First-principles data

orthorhombic Rb2P3(001) covered by monoclinic Nb2Se(100); r2SCAN+rVV10; shortest interfacial contact distance: 3.17 angstrom; interfacial dipole: 2.56 eV
In2Te in C2/m, -4.5% (001) biaxial strain; GGA-PBEsol; lowest ω_opt(Γ) (< 0 if imaginary): 22.68 1/cm
Al3CuPt4Y2 in P-4m2; r²SCAN; real dielectric function ε1(633 nm): -8.1; imaginary part of the dielectric function at 633 nm: 15
La3PTe2 in P-3m1; r2SCAN+rVV10; ρλ along the worst axis: 24.6 ×10⁻¹⁶ Ω m²